AuC₂STi₄ in #187 by r²SCAN => elastic stiffness constant C11 318 GPa, elastic stiffness constant C12 102 GPa, elastic stiffness constant C13 107 GPa, elastic stiffness constant C33 322 GPa, elastic stiffness constant C44 60.8 GPa
Ba₂GaPd₆Si in #12 by r²SCAN => elastic stiffness constant C46 -13.5 GPa
AuNZr₂ in #63 by r²SCAN => elastic stiffness constant C44 102 GPa, elastic stiffness constant C55 95.8 GPa, elastic stiffness constant C66 43.1 GPa
GaRhSr in #129 by r²SCAN => elastic stiffness constant C11 114 GPa, elastic stiffness constant C12 40.7 GPa, elastic stiffness constant C13 21.5 GPa, elastic stiffness constant C33 36.6 GPa, elastic stiffness constant C44 25.1 GPa, elastic stiffness constant C66 49.1 GPa
FeGa₄MgO₈ in #8 by r2SCAN+U => elastic stiffness constant C11 320 GPa, elastic stiffness constant C12 137 GPa, elastic stiffness constant C13 120 GPa, elastic stiffness constant C22 319 GPa, elastic stiffness constant C23 115 GPa, elastic stiffness constant C33 315 GPa
AuS₂V in #166 by r²SCAN => elastic stiffness constant C11 86.9 GPa, elastic stiffness constant C12 28.8 GPa, elastic stiffness constant C13 70.1 GPa, elastic stiffness constant C33 346 GPa, elastic stiffness constant C44 18.1 GPa, elastic stiffness constant C14 0.5 GPa
RhSe₂TeY₄ in #10 by r2SCAN+rVV10 => elastic stiffness constant C11 111 GPa, elastic stiffness constant C12 44.8 GPa, elastic stiffness constant C13 50.9 GPa, elastic stiffness constant C22 122 GPa, elastic stiffness constant C23 50.9 GPa, elastic stiffness constant C33 106 GPa
Ba₆CuN₂ in #12 by r2SCAN+rVV10 => elastic stiffness constant C11 14.5 GPa, elastic stiffness constant C12 12.7 GPa, elastic stiffness constant C13 6.2 GPa, elastic stiffness constant C22 26.9 GPa, elastic stiffness constant C23 15.3 GPa, elastic stiffness constant C33 25.2 GPa
BaO₁₅V₁₀ in #64 by r2SCAN+U => elastic stiffness constant C11 289 GPa, elastic stiffness constant C12 112 GPa, elastic stiffness constant C13 125 GPa, elastic stiffness constant C22 272 GPa, elastic stiffness constant C23 126 GPa, elastic stiffness constant C33 286 GPa
Sc₂Y in #12 by r²SCAN => elastic stiffness constant C46 0.2 GPa
K2CdAu4S4 in Ibam by r²SCAN => elastic stiffness constant C11 48.7 GPa, elastic stiffness constant C12 29.3 GPa, elastic stiffness constant C13 23.6 GPa, elastic stiffness constant C22 35.3 GPa, elastic stiffness constant C23 25.4 GPa, elastic stiffness constant C33 45.5 GPa
Hf₃MgN₆Sc₂ in #12 by r²SCAN => elastic stiffness constant C46 8.4 GPa
C₁₀H₂₂Cl₂N₂O₄ in #2 by r2SCAN+rVV10 => elastic stiffness constant C24 2.2 GPa, elastic stiffness constant C25 -1.1 GPa, elastic stiffness constant C26 -2.0 GPa, elastic stiffness constant C34 3.2 GPa, elastic stiffness constant C35 -7.1 GPa, elastic stiffness constant C36 -2.1 GPa
Fe₂K₂O₁₂S₃ in #19 by r2SCAN+U => elastic stiffness constant C44 29.5 GPa, elastic stiffness constant C55 19.5 GPa, elastic stiffness constant C66 21.2 GPa
afwillite (Ca₃Si₂O₆(OH)₂·2H₂O) by r²SCAN => elastic stiffness constant C11 130 GPa, elastic stiffness constant C12 40.9 GPa, elastic stiffness constant C13 55.4 GPa, elastic stiffness constant C22 124 GPa, elastic stiffness constant C23 47.9 GPa, elastic stiffness constant C33 152 GPa
Tb4Co3Ga16 in P4/mmm by r²SCAN => elastic stiffness constant C11 185 GPa, elastic stiffness constant C12 66.0 GPa, elastic stiffness constant C13 47.7 GPa, elastic stiffness constant C33 190 GPa, elastic stiffness constant C44 60.3 GPa, elastic stiffness constant C66 85.3 GPa
CuIrS₂ in #12 by r²SCAN => elastic stiffness constant C44 57.3 GPa, elastic stiffness constant C55 34.9 GPa, elastic stiffness constant C66 57.2 GPa, elastic stiffness constant C15 38.2 GPa, elastic stiffness constant C25 15.1 GPa, elastic stiffness constant C35 3.5 GPa
O₁₂PRbS₂Sb₂ in #2 by r²SCAN => elastic stiffness constant C45 -1.9 GPa, elastic stiffness constant C46 -0.1 GPa, elastic stiffness constant C56 -5.7 GPa
AgV2F12 in P-1 by r2SCAN+rVV10 => elastic stiffness constant C45 -4.4 GPa, elastic stiffness constant C46 -0.2 GPa, elastic stiffness constant C56 -2.4 GPa
GaHf₂Ni₂Sb in #122 by r²SCAN => elastic stiffness constant C11 264 GPa, elastic stiffness constant C12 84.1 GPa, elastic stiffness constant C13 82.5 GPa, elastic stiffness constant C33 261 GPa, elastic stiffness constant C44 84.4 GPa, elastic stiffness constant C66 85.0 GPa
Li₃PS₄ in #31 by r²SCAN => elastic stiffness constant C44 13.5 GPa, elastic stiffness constant C55 16.7 GPa, elastic stiffness constant C66 14.9 GPa
Ge₂IrLa in #63 by r²SCAN => elastic stiffness constant C44 47.2 GPa, elastic stiffness constant C55 29.8 GPa, elastic stiffness constant C66 47.3 GPa
HfNi2Ir in P4/mmm by r²SCAN => elastic stiffness constant C11 345 GPa, elastic stiffness constant C12 200 GPa, elastic stiffness constant C13 165 GPa, elastic stiffness constant C33 282 GPa, elastic stiffness constant C44 141 GPa, elastic stiffness constant C66 141 GPa
C₁₄H₁₀F₂N₂ in #14 by r2SCAN+rVV10 => elastic stiffness constant C44 9.5 GPa, elastic stiffness constant C55 5.7 GPa, elastic stiffness constant C66 4.5 GPa, elastic stiffness constant C15 -0.3 GPa, elastic stiffness constant C25 6.2 GPa, elastic stiffness constant C35 1.3 GPa